First-principles data

CoNi2AgAl4 [P4/mmm], neutral Ni vacancy, 32-atom cell, from the pure elements / MACE-MPA-0 (machine-learned potential) / energy of formation: 1.3 eV